DFT results

At the r2SCAN+rVV10 level, monoclinic Cs<sub>2</sub>Mg<sub>3</sub>HfSe<sub>6</sub> [P2<sub>1</sub>/c, monoclinic] shows a total magnetic moment of 0.00 μB per formula unit. At the r²SCAN level, orthorhombic K<sub>4</sub>MgZnO<sub>4</sub> [I222, orthorhombic] shows a total magnetic moment of 0.00 μB per formula unit.